Formula	System	Method	Remark	Alloy formation energy referenced to the corresponding CdI2 and MgI2 sheets [meV atom⁻¹]
MgCd3I8	sheet	GGA-PBEsol	doubtful: it includes the strain energy of another functional's geometry	1.883